Simulation summary

When the (11-20) surface plane of hexagonal scandium cobalt phosphide (Sc2Co12P7) (P-6, #174) (top layer CoP, then P and, on the other side, top layer Co, then Sc2P, Co and P) is calculated with r2SCAN, the mean surface excess energy per unit area is 2.32 J m⁻² and the mean direction-averaged surface stress (tensile positive) is 0.9 N/m.
When half-Heusler ZrRhBi is calculated with r2SCAN, the wavenumber of the most intense infrared band is 192 cm-1, the intensity of the strongest IR band is 955 km/mol, the total intensity of the IR-active modes is 976 km/mol and the largest ω_LO among the polar modes is 226 cm-1.
We ran r²SCAN+rVV10 on CePuBr6 (C2/m) and found that its cerium site moment is 1.02 Bohr magnetons and its plutonium site moment is 4.80 Bohr magnetons.
We ran a hydrogen-like model (on r²SCAN's band mass) on a gallium interstitial defect in rock-salt ZnO (Fm-3m, #225) (remark: a hydrogen-like estimate) and found that its position of the defect's donor level below E_CBM is 0.01 eV and its energy separation between the deepest defect level and the nearest band edge is 0.04 eV.
When cubic intermetallic NiCu3 (Pm-3m, #221) is calculated with r2SCAN, the crystallographic density D_x is 9.30 g/cm3, the decomposition energy (negative if stable) is 32 meV atom⁻¹, the E_coh is 4.05 eV/atom and the density of states at the Fermi energy is 0.47 per eV per atom.
When beta-VTeO4 (P21/c, #14) is calculated with HSE06, the theoretical smallest direct band-gap energy E_g,dir is 3.55 eV and the theoretical E_g^SOC is 3.49 eV.
We ran r2SCAN on the (100) surface of SrSnSiO5 (C2/c) (ending in O over O and SrSnSiO, from the bulk band edges) and found that its surface electron affinity is 2.91 eV.
We ran HSE06 on monoclinic strontium cobalt rhodium phosphide (SrCo3Rh2P2) (Cm, #8) and found that its E_form is -0.39 eV/atom.
When triclinic CsSb2S4 (P-1, #2) is calculated with HSE06+SOC, the thermoelectric power of the undoped crystal along its lowest-resistivity direction at 900 K is -814 μV K⁻¹ and the intrinsic Seebeck coefficient along the second most conductive axis at 900 K is 369 μV K⁻¹.
We ran r²SCAN+rVV10 on amorphous 24.2Nb2O5–46SiO2–29.8GeO2 (mol%) (remark: a learned potential made the glass) and found that its dens. is 3.245 g/cm3, its Young's modulus is 54.511 GPa, its average cation coordination number is 4.503, its average bond length is 1.788 Å and its formation energy per atom is -2.605 eV/atom.
When monoclinic sodium indium fluoride (Na5InF8) (C2/m, #12) is calculated with HSE06+BSE, the lowest direct exciton binding energy is 1.812 eV, the lowest bright exciton energy is 5.030 eV and the refractive index at 589 nm including excitonic effects is 1.421.
When trigonal V10Ge6N (P-31m, #162) is calculated with r2SCAN, the mean net atomic charge of V from Bader analysis is 0.92 e, the mean net atomic charge of Ge from Bader analysis is -1.25 e and the mean net atomic charge of N from Bader analysis is -1.71 e.